{"formula": "GeNb(PO4)3", "sg": "R3c", "xc": "DFT-r2SCAN", "remark": "has imaginary modes; without LO-TO splitting", "highest optical phonon frequency at Γ [cm-1]": 1289}
{"formula": "ZrAgSn", "sg": "P63mc, #186", "xc": "MACE-MPA-0 (machine-learned potential)", "remark": "without LO-TO splitting", "highest optical phonon frequency at Γ [cm-1]": 187}